Formula & Space group & Case & Method & Result \\
\hline
CsAgGa2Br8 & P-3, no. 147 & - & r2SCAN+rVV10 shifted to the HSE06 gap & index of refraction at 589 nm for light polarized perpendicular to the c-axis 1.93; refractive index along the c axis at 589 nm 1.92 \\
MoO3 & Pc & - & r2SCAN+rVV10 & stiffness coefficient c46 7.4 GPa \\
CaAu2Ga6 & P4/mmm, no. 123 & - & r2SCAN & interband ε2 at 3 eV 13; interband ε2 at 5 eV 3.0 \\
Li2TaNbIr2Al2 & P-4m2, no. 115 & - & r2SCAN & ΔEf -0.8 eV atom⁻¹ \\
B6As5Sb & Pm, no. 6 & biaxial ε∥ = -2%, (100) plane & HSE06 & calculated energy gap 1.3 eV \\
CsKRe2O8 & R-3m & - & HSE06 & calculated energy gap 6.0 eV \\
PdAu6 & R-3m & - & r2SCAN & ρλ product along the least favorable axis 11.9 ×10⁻¹⁶ Ω m² \\
MgCdPb4S2Se4 & Cm, no. 8 & - & PBEsol & hole effective mass mh* harmonically averaged over directions 0.221 m_e; isotropic shear modulus μ (Hill approximation) 20.64 GPa; Young's modulus (Voigt–Reuss–Hill average) 53.06 GPa; Γ-point frequency of the computational cell's topmost phonon branch 278.3 cm-1; alloy formation enthalpy from the Cmc21 parent compounds MgPb2SSe2 and CdPb2SSe2 0.259 meV atom⁻¹; Poisson's ratio (Voigt–Reuss–Hill average) 0.285 \\